monoclinic Ir2ZnIn2 (space group C2/c); r2SCAN meta-GGA; In 5p orbital occupancy per atom 2.1; centre of gravity of the occupied In 5p states with respect to the Fermi energy -3.89 eV
trigonal BaSr2O3 (space group P-3m1); PBEsol+D3(BJ) (remark: doubtful); reciprocal of the direction-averaged inverse hole effective mass 1.086 m0
Ta2Pt3Se8 (space group Pbam), interstitial Ta, in the growth that favours it most; r2SCAN with HSE06 band edges (remark: further charges may be stable); formation energy for E_F in the middle of the band gap 3.78 eV
trigonal Rb3Zn2MnF9 (space group P-3m1); r2SCAN+U; E(VB) − E(VB−1) in the spin channel of the valence-band maximum 0.11 eV
orthorhombic SrPdO3 (space group Cmcm); r2SCAN meta-GGA; conduction-band effective mass along a 1.2 m0; effective electron mass in the b direction 1.6 m0; c-axis electron effective mass 2.2 m0
HfSn2GeO8 (space group P2/m); HSE06+BSE; refractive index at 589 nm including excitonic effects 2.051
Ca3AgAl3Ge2 (space group P-62m), (11-21) surface, ending in AgAl over Ca; r2SCAN meta-GGA; work function 3.64 eV
La6YSe8 (space group Fm-3m); r2SCAN+rVV10; incompressibility 65 GPa
trigonal FrRb2Br3 (10-10) (space group P-3m1), slab thickness = 8.6 Å; r2SCAN meta-GGA; surface electron affinity 1.45 eV
cubic strontium metasilicate (SrSiO3) (space group Pm-3m), Sr monovacancy (V_Sr); r2SCAN with HSE06 band edges; zero-phonon line energy E_ZPL for capture of an electron by the defect with charge -1 3.89 eV; d_FC (electron capture, initial charge state -1) 1.14 eV; mean phonon energy ħω for electron capture at q = -1 75 meV; lower-bound Huang-Rhys factor for capture of an electron by the defect with charge -1 15.2; classical barrier height E_b for radiationless electron capture at defect charge -1 1.66 eV; emission peak energy for radiative electron capture in charge state -1 2.75 eV
orthorhombic Mg3Zn9Al2 (space group Immm); r2SCAN meta-GGA; maximum ρλ over the transport axes 12.6 ×10⁻¹⁶ Ω m²
Ba2ScAlS5 (space group Cmc21); HSE06 hybrid DFT; clamped-ion dielectric permittivity ε(∞) 4.90; refraction index 2.21; double refraction 0.085; normal-incidence reflectance below the band gap 0.143; electronic dipole polarizability 30.2 Å³ per formula unit
orthorhombic K2SnP2 (space group Ibam), Br in an interstitial position (Br_i); the study of a defect in DD-RSH-CAM (with r2SCAN+rVV10's lattice and size correction); donor ionisation energy E_C − E_D calculated with DD-RSH-CAM 1.30 eV; acceptor charge transition level (CTL) of the defect above E_V in DD-RSH-CAM 1.65 eV; DD-RSH-CAM energy separation between the deepest defect level and the nearer of the VBM and CBM 1.30 eV
tetragonal BaLaCuCoO5 (space group P4mm); r2SCAN+U; atomic volume 13.4 Å3/atom
TaV2C2 (space group Immm); PET-MAD-S 1.6 (machine-learned potential); atomic volume 11.3 Å3/atom
ZnSiN2 (010) [Pna21]/Sc4C3 (100) [I-43d]; r2SCAN+rVV10 with HSE06 band edges; valence-band offset (film minus the substrate) -2.96 eV; conduction-band offset (film minus the substrate) 0.95 eV